DFT results

crystal & symmetry & functional & result \\
\hline
Mg$_{2}$CdPuO$_{6}$ & R3, #146 & r2SCAN & electron density of states mass 27 m_e; effective density of conduction states at 300 K 3.6e+21 per cm³; distance to the next conduction band of its spin 0.00 eV; distance to the conduction bottom of the other spin 0.64 eV; hole mass 4.9 m_e; hole density of states mass 10 m_e \\
TlAgPuCl$_{5}$ & C2/c, #15 & r2SCAN+rVV10 & electron density of states mass 12 m_e; effective density of conduction states at 300 K 9.9e+20 per cm³; distance to the next conduction band of its spin 0.00 eV; distance to the conduction bottom of the other spin 1.52 eV; hole density of states mass 27 m_e; effective density of valence states at 300 K 3.6e+21 per cm³ \\